crystal & symmetry & case & functional & result \\
\hline
(11-1)-oriented AuBaSbTe$_3$ surface & P2$_1$/m, #11 & Te-terminated, with Ba beneath & r2SCAN+rVV10 & vertical relaxation of surface tellurium (negative towards the centre of the slab) 0.09 angstrom \\
TiCs$_2$I$_4$Cl$_2$ & C2/m, #12 & - & r2SCAN+rVV10 shifted to the HSE06 gap & refractive index for 589 nm light polarised at an angle of 44° to the a-axis 2.30; refractive index (589 nm, 36° from c) 2.71; real part of the refractive index for E ∥ b at 589 nm 4.47 \\
Cd$_3$BePb$_2$Se$_6$ & P3m1, #156 & - & r2SCAN meta-GGA & direction-averaged hole mass m$_h$ (harmonic mean) 0.424 m_e \\
Ir$_5$Ni$_5$La$_2$ & Pmmm, #47 & - & r2SCAN meta-GGA & electron occupation of the 5d subshell per iridium atom 7.9; occupied Ir 5d band center relative to the Fermi level -3.03 eV \\
V$_3$MgO$_8$ & C2/c, #15 & - & r2SCAN+U & K$_0$ 107 GPa \\
Be4FeSn & F-43m & - & B1WC & volume per atom 9.7 Å³ per atom \\
Pm-3m RuAl(100) on Fm-3m Cs2TeBr6(100) & - & - & r2SCAN+rVV10 & shortest distance across the interface 2.55 angstrom; interface dipole potential 0.64 eV \\
simple hexagonal tin & - & - & r2SCAN+U+rVV10 & total magnetic moment per atom 0.00 μB per atom \\